DFT results

Formula & Space group & Method & Linear CTE α_avg (300 K) [ppm/°C] & Grüneisen γ(300 K) & Constant-pressure heat capacity at 300 K [J/(mol K)] & S(298.15 K) [J/(mol K)] \\
\hline
Al2MgB6 & R-3m & GGA-PBEsol & 8.441 & 1.507 & 141.84 & 99.36 \\
TiSc & Pmma & PET-OMAD-S (machine-learned potential) & 6.314 & 0.645 & 47.22 & 64.68 \\